Computed values

With r2SCAN+U, we obtain for ZnFeF5·2H2O in Imma an rms atomic displacement of zinc per Cartesian direction at 298 K of 0.097 angstrom, an rms atomic displacement of iron per Cartesian direction at 298 K of 0.082 angstrom, an rms atomic displacement of oxygen per Cartesian direction at 298 K of 0.159 angstrom, an rms atomic displacement of hydrogen per Cartesian direction at 298 K of 0.191 angstrom and an rms atomic displacement of fluorine per Cartesian direction at 298 K of 0.122 angstrom. With DFT (r2SCAN), we obtain for SnRb₂O₂ in P2₁2₁2₁ an rms atomic displacement of rubidium per Cartesian direction at 298 K of 0.154 angstrom, an rms atomic displacement of tin per Cartesian direction at 298 K of 0.117 angstrom and an rms atomic displacement of oxygen per Cartesian direction at 298 K of 0.138 angstrom. With DFT (r2SCAN), we obtain for Al₉Pt₃Ca₂ in Cmcm an rms atomic displacement of calcium per Cartesian direction at 298 K of 0.078 angstrom, an rms atomic displacement of platinum per Cartesian direction at 298 K of 0.063 angstrom and an rms atomic displacement of aluminum per Cartesian direction at 298 K of 0.077 angstrom. Calculations on ZnBiO₃ in R3 with DFT (r2SCAN) yield an rms atomic displacement of bismuth per Cartesian direction at 298 K of 0.084 angstrom, an rms atomic displacement of zinc per Cartesian direction at 298 K of 0.095 angstrom and an rms atomic displacement of oxygen per Cartesian direction at 298 K of 0.098 angstrom. Calculations on SnNb₂C MAX phase in P6₃/mmc with DFT (r2SCAN) yield an rms atomic displacement of niobium per Cartesian direction at 298 K of 0.061 angstrom, an rms atomic displacement of tin per Cartesian direction at 298 K of 0.074 angstrom and an rms atomic displacement of carbon per Cartesian direction at 298 K of 0.070 angstrom. Calculations on MoZrGe in Pnma with DFT (r2SCAN) yield an rms atomic displacement of zirconium per Cartesian direction at 298 K of 0.061 angstrom, an rms atomic displacement of molybdenum per Cartesian direction at 298 K of 0.057 angstrom and an rms atomic displacement of germanium per Cartesian direction at 298 K of 0.062 angstrom. Calculations on GaSc₃O₆ in Cmc2₁ with DFT (r2SCAN) yield an rms atomic displacement of scandium per Cartesian direction at 298 K of 0.066 angstrom, an rms atomic displacement of gallium per Cartesian direction at 298 K of 0.067 angstrom and an rms atomic displacement of oxygen per Cartesian direction at 298 K of 0.074 angstrom. Calculations on Ti₃Na₂Cl₈ in C2/m with r2SCAN+U yield an rms atomic displacement of sodium per Cartesian direction at 298 K of 0.161 angstrom, an rms atomic displacement of titanium per Cartesian direction at 298 K of 0.124 angstrom and an rms atomic displacement of chlorine per Cartesian direction at 298 K of 0.136 angstrom.